Computed values

Compound	Space group	Method	Result
Li3Zn	Pm-3m	HSEsol	cell volume (4 atoms) 66.17 Å³
body-centered tetragonal zinc monoxide	-	BLYP	cell volume (Z = 4) 106.2 Å³
Pt2MgCa2	C2/c	r²SCAN	cell volume (20 atoms) 445.6 Å³
antifluorite dirubidium oxide	Fm-3m	r²SCAN	cell volume (12 atoms) 307.3 Å³; volume per atom 25.61 Å³
In2MgGeN4	I-42m	LAK	cell volume (16 atoms) 223.7 Å³
Mg3Zn2S2SeTe2	Cm	PBEsol+D3(BJ)	cell volume 500.6 Å³; number of formula units Z 2
BaGeN2	I-42d	r²SCAN	cell volume 252.6 Å³; number of atoms in the cell 16
AlCu2	Cmc21	r2SCAN-L	cell volume (Z = 4) 156.1 Å³
MgSnN2 (magnesium tin nitride)	I-42d	r²SCAN	cell volume 223.0 Å³; number of atoms in the cell 16
Bi3GaO6	Cmc21	r2SCANh	cell volume 617.6 Å³; number of formula units Z 4
LiPt5Cu3	P-31m	r²SCAN	cell volume 248.6 Å³; number of atoms in the cell 18; volume per atom 13.81 Å³
HfZrN2F2	P-4m2	PET-MAD-S 1.6 (machine-learned potential)	cell volume 68.54 Å³; number of formula units Z 1; volume per atom 11.42 Å³
Ac3TlO6	Cmc21	HSE06	cell volume 729.2 Å³; number of formula units Z 4
Zn2BaO3	Immm	r²SCAN	cell volume 160.0 Å³; number of atoms in the cell 12
SnRb2Te5	I4/mcm	r²SCAN	cell volume 1219 Å³; number of formula units Z 4
Be4MoNb	P63mc	r²SCAN	cell volume 131.6 Å³; number of formula units Z 2
L12 Al3Lu	-	PET-OMAD-S (machine-learned potential)	cell volume 71.75 Å³; number of formula units Z 1
TaInO2S2	Cmmm	PET-MAD-S 1.6 (machine-learned potential)	cell volume 198.3 Å³; number of atoms in the cell 12
Be2OF2	Cmc21	r2SCAN+rVV10	cell volume 169.0 Å³; number of atoms in the cell 20
Sn2Pb3S3TeSe	Cm	PBEsol	cell volume (40 atoms) 1072 Å³
CuNiV2	P21/m	r²SCAN	cell volume 969.6 Å³; number of atoms in the cell 80; volume per atom 12.12 Å³
CsCl-type MnNi	-	PBE	cell volume 24.81 Å³; number of atoms in the cell 2
Ti3AlN	P4/mbm	PBEsol	cell volume (Z = 2) 136.1 Å³
alpha-quartz silicon(IV) oxide	-	PBEsol	cell volume 116.1 Å³; number of formula units Z 3